Calculated properties

r2SCAN+rVV10 gives C4H7AsO2S2 [Fdd2] a mean Bader basin volume (C) of 7.4 Å³, a mean Bader basin volume (H) of 5.3 Å³, a mean Bader basin volume (As) of 18.9 Å³, a mean Bader basin volume (O) of 14.1 Å³ and a mean Bader basin volume (S) of 26.4 Å³.